First-principles data

tetragonal FeMnPt₃Ni (P4mm, #99) | PET-OMat-S (machine-learned potential) (remark: not the ground state) | unit cell volume (6 atoms): 78.78 Å³
cubic praseodymium(II) oxide (Fm3̄m, #225) | r²SCAN | unit cell volume (Z = 4): 131.2 Å³
VZn3Pt5 (Imm2) | r²SCAN (remark: doubtful: the cells may be in different spin or electronic states, so their differences needn't come from the stated change) | unit-cell volume (Z = 2): 261.0 Å³ | volume per atom: 14.50 Å³
Sc4RuPd2Zn (R-3m) | HISS+SOC | unit cell volume (hexagonal axes): 424.4 Å³ | number of atoms in the cell: 24
MgF2 (Pa-3) | r²SCAN0 | unit cell volume (Z = 4): 117.7 Å³
Y4GeAsSe2 (P2/m) | PET-OMat-S (machine-learned potential) | volume of the unit cell: 198.3 Å³ | number of atoms in the cell: 8 | volume per atom: 24.79 Å³
orthorhombic Mg₅Al₃ (Amm2, #38) | GGA-PBE | volume of the conventional unit cell: 322.1 Å³ | number of formula units Z: 2
orthorhombic YAgSTe (Pmm2, #25) | GGA-PBEsol | unit-cell volume: 98.10 Å³ | number of formula units Z: 1
trigonal Cd₅Hg₃S₈ (P3m1, #156) | HSE | volume of the unit cell: 410.9 Å³ | number of formula units Z: 1
cubic ZrNbCl₆ (Fm3̄m, #225) | GGA-PBEsol | volume of the unit cell (Z = 4): 930.9 Å³ | volume per atom: 29.09 Å³
orthorhombic BiMgO(BO₃) (Pnma, #62) | r²SCAN+rVV10 | conventional cell volume (Z = 4): 315.0 Å³
rhombohedral CdZnS₂ (R3m, #160) | LDA | conventional cell volume (hexagonal axes): 514.3 Å³ | number of atoms in the cell: 24
monoclinic GeSiO₄ (C2, #5) | PET-OMAD-S (machine-learned potential) | unit cell volume: 376.1 Å³ | number of formula units Z: 4 | volume per atom: 15.67 Å³
monoclinic TiSnS₄ (P2/m, #10) | optB88-vdW | volume of the unit cell: 128.6 Å³ | number of atoms in the cell: 6 | volume per atom: 21.44 Å³
Sn4As3 (R-3m) | rev-vdW-DF2 | unit cell volume (hexagonal axes, Z = 3): 538.0 Å³
orthorhombic KPtIn₂ (Cmcm, #63) | r²SCAN | cell volume (16 atoms): 424.6 Å³ | volume per atom: 26.54 Å³